Computed values

## orthorhombic CaAg (010)/trigonal Li2ZrF6 (10-10) interface
r²SCAN+rVV10 results
remark: this method failed a lab check: work of separation
interfacial work of separation: 0.53 J m-2

## orthorhombic GdAlO3 (100)/cubic CdS (110) interface
r²SCAN+rVV10 results
interfacial work of separation: 0.68 J m-2
shortest interatomic distance across the interface: 2.21 Å
interfacial dipole shift: -0.68 eV

## tetragonal ZrAl3 (101)/orthorhombic Zn2SnO4 (010) [spinel (110)] interface
r²SCAN+rVV10 results
remark: this method failed a lab check: work of separation
interfacial work of separation: 3.68 J m-2

## trigonal Ta2C (0001)/rhombohedral RbHoO2 (0001) interface
r²SCAN+rVV10 results
remark: this method failed a lab check: work of separation
interfacial work of separation: 0.49 J m-2

## rhombohedral RbErS2 (10-14)/SiC (110) (F-43m) interface
r²SCAN+rVV10 results
interfacial work of separation: 1.29 J m-2
shortest interatomic distance across the interface: 2.28 Å
interfacial dipole shift: -2.15 eV

## monoclinic ZrTe3 (10-1)/cubic GaN (110) interface
r²SCAN+rVV10 results
remark: this method failed a lab check: work of separation
interfacial work of separation: 0.671 J m-2

## face-centered cubic Al (100)/orthorhombic AlO2H (100) interface
r²SCAN+rVV10 results
remark: this method failed a lab check: work of separation
interfacial work of separation: 0.273 J m-2

## Pt (111)/zircon-structured HfSiO4 (100)
r²SCAN+rVV10 results
remark: this method failed a lab check: a work of adhesion's change between two substrates
interfacial work of separation: 0.91 J m-2
metal–substrate work of adhesion W_a (not exceeding 2σ_metal): 0.91 J m-2
angle of contact: 125 degrees

## rhombohedral RbLaS2 (10-14)/hexagonal BaAgSb (11-20) interface
r²SCAN+rVV10 results
interfacial work of separation: 0.57 J m-2
shortest interatomic distance across the interface: 3.07 Å
interfacial dipole shift: -0.46 eV

## Pnma SrSnO3(010) on Fd-3m Ge(100)
r²SCAN+rVV10 results
interfacial work of separation: 1.48 J m-2
shortest interatomic distance across the interface: 1.84 Å
interfacial dipole shift: -0.537 eV

## hexagonal Mg (0001)/GaSe (0001) (P63/mmc) interface
r²SCAN+rVV10 results
remark: this method failed a lab check: work of separation
interfacial work of separation: 0.237 J m-2

## Fd-3m LaNi2(111) on P6/mmm FeSn(0001)
r²SCAN+rVV10 results
interfacial work of separation: 3.39 J m-2
shortest interatomic distance across the interface: 2.63 Å
contact potential difference Φ(film) − Φ(substrate): -1.38 eV

## face-centered cubic Pt (111)/hexagonal Ti2InN (0001) interface
r²SCAN+rVV10 results
interfacial work of separation: 6.27 J m-2
shortest interatomic distance across the interface: 2.42 Å
contact potential difference Φ(film) − Φ(substrate): 0.919 eV

## NaCl-type PaN (111)/cuprite Cu2O (111) interface
r²SCAN+rVV10 results
remark: this method failed a lab check: work of separation
interfacial work of separation: 5.06 J m-2

## Rh (001)/rock salt-structured NbN (001)
r²SCAN+rVV10 results
interfacial work of separation: 3.77 J m-2
metal–substrate work of adhesion W_a (not exceeding 2σ_metal): 3.77 J m-2
angle of contact: 76.9 degrees
interfacial separation: 2.00 Å

## Fe (110)/scheelite-structured BaWO4 (001)
r²SCAN+rVV10 results
remark: this method failed a lab check: a work of adhesion's change between two substrates
interfacial work of separation: 1.08 J m-2
metal–substrate work of adhesion W_a (not exceeding 2σ_metal): 1.08 J m-2
angle of contact: 128 degrees

## cubic Fe (100)/ReO3-type ScF3 (100) interface, fit 2
r²SCAN+rVV10 results
remark: this method failed a lab check: work of separation
interfacial work of separation: 0.558 J m-2

## CrB-type NiB (010)/antifluorite Na2Te (110) interface
r²SCAN+rVV10 results
remark: this method failed a lab check: work of separation
interfacial work of separation: 0.76 J m-2

## Pnma CaSnO3(010) on Fm-3m HoN(100)
r²SCAN+rVV10 results
interfacial work of separation: 1.41 J m-2
shortest interatomic distance across the interface: 2.29 Å
interfacial dipole shift: 1.37 eV

## hexagonal BN (0001)/rhombohedral IrF3 (0001) interface
r²SCAN+rVV10 results
interfacial work of separation: 0.56 J m-2
shortest interatomic distance across the interface: 2.23 Å
interfacial dipole shift: -2.11 eV

## hexagonal SrIn2P2 (0001)/monoclinic Bi2In4S9 (101) interface
r²SCAN+rVV10 results
interfacial work of separation: 0.76 J m-2
shortest interatomic distance across the interface: 2.46 Å

## orthorhombic Sb2S3 (101)/orthorhombic YCuS2 (100) interface
r²SCAN+rVV10 results
interfacial work of separation: 0.38 J m-2
shortest interatomic distance across the interface: 2.44 Å
interfacial dipole shift: -0.04 eV

## ζ-Fe2N-type W2C (101)/monoclinic Y2SiO5 (10-1) interface
r²SCAN+rVV10 results
remark: this method failed a lab check: work of separation
interfacial work of separation: 2.17 J m-2

## I4/mmm NbGa3(001) on C2/c Bi2Ti4O11(100)
r²SCAN+rVV10 results
remark: this method failed a lab check: work of separation
interfacial work of separation: 0.562 J m-2

## matlockite-type BaHBr (001)/zircon-type ZrSiO4 (110) interface
r²SCAN+rVV10 results
interfacial work of separation: 0.468 J m-2
shortest interatomic distance across the interface: 2.83 Å
interfacial dipole shift: -0.417 eV

## B1 MgO (100)/kesterite-type Cu2ZnGeTe4 (100) interface, fit 2
r²SCAN+rVV10 results
interfacial work of separation: 0.196 J m-2
shortest interatomic distance across the interface: 3.18 Å
interfacial dipole shift: -0.0854 eV

## cubic ZrRu (110)/tetragonal Ga2AsP (100) [zincblende (110)] interface
r²SCAN+rVV10 results
remark: this method failed a lab check: work of separation
interfacial work of separation: 2.90 J m-2

## rock-salt ThGe (100)/fcc Cu (111) interface
r²SCAN+rVV10 results
interfacial work of separation: 2.47 J m-2
shortest interatomic distance across the interface: 2.46 Å
contact potential difference Φ(film) − Φ(substrate): -1.10 eV

## V (110)/Li-terminated γ-LiAlO2-structured LiAlO2 (101)
r²SCAN+rVV10 results
remark: this method failed a lab check: a work of adhesion's change between two substrates
interfacial work of separation: 1.31 J m-2
metal–substrate work of adhesion W_a (not exceeding 2σ_metal): 1.31 J m-2
angle of contact: 124 degrees

## Pm-3m CsAu(110) on P21/c As2Se3(010)
r²SCAN+rVV10 results
interfacial work of separation: 0.526 J m-2
shortest interatomic distance across the interface: 2.84 Å
interfacial dipole shift: -1.24 eV

## hexagonal LaZn5 (0001)/hexagonal Tm (0001) interface
r²SCAN+rVV10 results
interfacial work of separation: 3.00 J m-2
shortest interatomic distance across the interface: 2.81 Å
contact potential difference Φ(film) − Φ(substrate): 1.24 eV

## Fm-3m CaS(100) on Fm-3m Ba2MgWO6(100)
r²SCAN+rVV10 results
interfacial work of separation: 1.56 J m-2
shortest interatomic distance across the interface: 2.45 Å
interfacial dipole shift: 0.0261 eV